Computed values

1. F6LiRb2Zn [R-3m]: r²SCAN EFG tensor eigenvalue V_zz for Li 0.05 ×10²¹ V/m², (V_xx − V_yy)/V_zz at the Li site 0.00, absolute value of the nuclear quadrupole coupling constant of lithium 0.052 MHz, highest Li NQR frequency 0.026 MHz
2. Cu2Sb [P4/nmm]: r²SCAN temperature coefficient of resistance (TCR) at 300 K 0.35 % per K, volume resistivity at 77 K 1.8 μΩ cm, electrical resistivity ρ at 300 K of a 8 nm wire oriented along the most favourable of the three axes 22 μΩ cm, current-weighted carrier mean free path ℓ (300 K) 13 nm, Drude relaxation time at 300 K 12 fs, electronic thermal conductivity κ_e at 300 K estimated using the Wiedemann-Franz law 78 W/(m K)
3. Cs2O12Pu3Tl [C2/m]: r2SCAN+U magnetic polarization J 0.18 T
4. Ir2Ni6V [C2/m]: r²SCAN EFG tensor eigenvalue V_zz for V 3.34 ×10²¹ V/m², (V_xx − V_yy)/V_zz at the V site 0.04, absolute value of the nuclear quadrupole coupling constant of vanadium 4.20 MHz, highest V NQR frequency 0.899 MHz